BaNiAl4 intermetallic (Pmma) by r²SCAN → reflectance at 450 nm 56 %, reflectance at 550 nm 54 %, reflectance at 633 nm 51 %, reflectance at 650 nm 52 %
CaV2O(PO4)2 (Pnma), at 600 K by r2SCAN+U → third- to second-order force ratio F3/F2 in percent at classical thermal displacements 19, four-phonon share of heat-carrying phonon scattering in per cent 32, off-diagonal contribution to lattice thermal conductivity in percent 62
Mn2TiSn intermetallic (Fm-3m) by r²SCAN → bulk modulus B 92 GPa
BiSnBS4 (P21), self-trapped electron by r2SCAN+rVV10 → self-trapping energy EST 0.13 eV
zinc-blende ZnTe(110) grown on cubic GaSb(110) by r2SCAN+rVV10 with HSE06 band edges → hole barrier from ZnTe into GaSb -0.77 eV, electron barrier from GaSb into ZnTe 0.65 eV; vs expt.: the interface of GaSb with ZnTe: valence band offset = 0.34 eV (GaSb's edge is the higher, (110) face, crystalline ZnTe on GaSb(110), photoemission), conduction band offset = 1.25 eV (ZnTe's edge is the higher, (110) face, crystalline ZnTe on GaSb(110), photoemission)
lithium yttrium hafnium sulfide (Li3Y3HfS8) (R-3m) by r²SCAN → electron effective mass m* 0.60 m_0
YAg5Al7 intermetallic (Imm2) by r²SCAN → imaginary part of the interband dielectric function at 3 eV 20, imaginary part of the interband dielectric function at 5 eV 4.3
Cu4CdZnSn2S8 (P-42m) by r²SCAN → centre of the most intense infrared absorption band 228 cm-1, IR intensity of the most intense mode 1209 km/mol, total infrared intensity 3557 km/mol, ωLO,max 356 cm-1